First-principles data

We ran r2SCAN on monoclinic Mn3Zn2Ga2 (space group C2/m, no. 12) and found that its Zn–Zn nearest-neighbor distance is 2.49 Å, its shortest Zn–Ga bond length is 2.59 Å and its shortest Mn–Ga bond length is 2.60 Å.

We ran r2SCAN on wadeite-type Rb2SnSi3O9 and found that its shortest Si–O bond length is 1.60 Å, its shortest Sn–O bond length is 2.04 Å and its shortest Rb–O bond length is 2.92 Å.